Calculated properties

## rhombohedral ScAlN2 (scandium aluminum nitride) (R3m, #160), at 3 gigapascals
r²SCAN results
change in volume: -1.697 %

## triclinic C15Bi2O15W3 (P-1, #2), at 1 gigapascals
r²SCAN+rVV10 results
remark: doubtful: two programs disagree under rVV10
change in volume: -6.490 %

## rhombohedral intermetallic Sc2Co3Ga (R-3m, #166), at 5 gigapascals
r²SCAN results
change in volume: -3.005 %

## monoclinic stannane (C2/c, #15), at 1 gigapascals
HSE06+D3 results
remark: doubtful: two programs disagree under rVV10
change in volume: -17.27 %